Simulation summary

wurtzite GaN in P63mc, interstitial Ga, in the growth that favours it most; r²SCAN with HSE06 band edges (remark: further charges may be stable); formation energy with Fermi level at valence band top (charge +2): 3.10 eV; formation energy with Fermi level at valence band top (charge +1): 5.40 eV